Simulation summary

According to r2SCAN+U, Ag₃Mn₂F₇ (space group Cm) has a net magnetic moment per f.u. of 0.00 Bohr magnetons.

At the r2SCAN+rVV10 level, CaZn₄O₅ (space group Cmc2₁) shows a net magnetic moment per f.u. of 0.00 Bohr magnetons.

According to r2SCAN, Mg2NiO4 (space group P4122) has a net magnetic moment per f.u. of 0.00 Bohr magnetons.

According to r2SCANh, La₁₁In₈Ga₁₂VO₄₈ (space group C2) (remark: the magnetic order is undecided) has a net magnetic moment per f.u. of 2.00 Bohr magnetons.

At the r2SCAN level, LaHo2Ni2 (space group C2/m) (remark: 4f moments left out; the magnetic order is undecided) shows a net magnetic moment per f.u. of 0.26 Bohr magnetons.

According to r2SCAN+rVV10, Cs₄PdBr₂ (space group Cmmm) has a net magnetic moment per f.u. of 0.00 Bohr magnetons.

At the HSE06+D3 level, As₄S₃ (space group Pnma) shows a net magnetic moment per f.u. of 0.00 Bohr magnetons.

According to r2SCAN, SnAsTe3 (space group R3m) has a net magnetic moment per f.u. of 0.00 Bohr magnetons.

According to r2SCAN, BaIrGe₃ (space group I4mm) has a net magnetic moment per f.u. of 0.00 Bohr magnetons.

At the MS2 level, La₂FeVS₆ (space group Fm3̄m) (remark: another spin order may be lower) shows a net magnetic moment per f.u. of 0.99 Bohr magnetons.

According to r2SCAN, Ba₄GeO (space group Cmcm) (remark: the magnetic order is undecided) has a net magnetic moment per f.u. of 1.64 Bohr magnetons.

At the r2SCAN level, YZr₃N₄ (space group Cmmm) shows a net magnetic moment per f.u. of 0.00 Bohr magnetons.

According to vdW-DF2, TiTa3O8 (space group P2/m) (remark: another spin order may be lower) has a net magnetic moment per f.u. of 0.67 Bohr magnetons.

At the r2SCAN level, UPtGe (space group Imm2) shows a net magnetic moment per f.u. of 0.00 Bohr magnetons.

At the r2SCAN level, Eu₂HIF₂ (space group P3m1) shows a net magnetic moment per f.u. of 14.00 Bohr magnetons.

At the PBE level, Ca₂TiMnO₆ (space group P4/mmm) (remark: not the ground state) shows a net magnetic moment per f.u. of 3.0 Bohr magnetons.